Computed values

Task: estimate the r2SCAN+U result for rhombohedral PdNiF₆ (R-3).
Answer: phonon cut-off frequency ν_max 645 1/cm, maximum ω_LO(Γ) 642 1/cm, first moment of the normalized phonon density of states 315 1/cm, Debye temp. (from avg. phonon frequency) 605 K, largest phonon band gap 149 1/cm and ZPE 58.7 meV/atom

Q: What does r2SCAN meta-GGA give for ZnScAlS4 (Imma)?
A: The phonon cut-off frequency ν_max is 437 1/cm, the maximum ω_LO(Γ) is 437 1/cm, the first moment of the normalized phonon density of states is 236 1/cm, the Debye temp. (from avg. phonon frequency) is 453 K, the largest phonon band gap is 0 1/cm and the ZPE is 43.9 meV/atom.

Q: What does r2SCAN meta-GGA give for orthorhombic Zn₂Dy (Imma)?
A: The phonon cut-off frequency ν_max is 207 1/cm, the first moment of the normalized phonon density of states is 122 1/cm, the Debye temp. (from avg. phonon frequency) is 233 K, the largest phonon band gap is 0 1/cm, the ZPE is 22.6 meV/atom and the constant-volume specific heat (Cv, 298 K) is 0.247 J/g·K.

Q: What does r2SCAN meta-GGA give for K7Nb(SO4)6 (R-3)?
A: The phonon cut-off frequency ν_max is 1265 1/cm and the maximum ω_LO(Γ) is 1264 1/cm.